{"compound": "CsCl-type CoSi", "space_group": "Pm-3m", "system": "-0.5% uniaxial strain along [111]", "method": "OFR2", "total magnetic moment per atom [μ_B/atom]": 0.35}
{"compound": "SnZnY", "space_group": "P6_3/mmc", "method": "r2SCAN", "total magnetic moment per atom [μ_B/atom]": 0.00}
{"compound": "Pd8O4BrCl7", "space_group": "P1", "method": "r2SCAN", "total magnetic moment per atom [μ_B/atom]": 0.00}
{"compound": "RhCa2F8", "space_group": "C2/m", "method": "r2SCAN", "total magnetic moment per atom [μ_B/atom]": 0.09}